First-principles data

DFT-r2SCAN gives Cu2Au5 [No. 15] a main component Vzz of the EFG tensor at Cu of -0.47 ×10²¹ V/m², a quadrupole asymmetry parameter for copper of 0.14, a Cu NQCC (absolute value) of 2.51 MHz and a highest-frequency Cu NQR line of 1.26 MHz.
DFT-r2SCAN gives Zr2CuGeSi3 [No. 63] a ħω_p of 3.48 eV, a square root of the mean-square Fermi velocity of 5.46 ×10⁵ m/s, a figure of merit ρ0λ of 23.5 ×10⁻¹⁶ Ω m², a smallest intraband plasma frequency of 2.18 eV, a maximum plasma frequency of 4.09 eV and a product of bulk resistivity and mean free path (ρ0λ) along the optimal axis of 17.2 ×10⁻¹⁶ Ω m².
DFT-r2SCAN gives Y3RuGe3 [No. 12] a reflection dip wavelength λ_dip of 660 nm and a R at the reflectance dip of 40 %.
r2SCAN+rVV10 gives amorphous AsS (atomic ratio As:S = 25:75) (remark: a learned potential made the glass) a cv (harmonic, 500 K) of 0.557 J/g·K and a cv (harmonic, 600 K) of 0.565 J/g·K.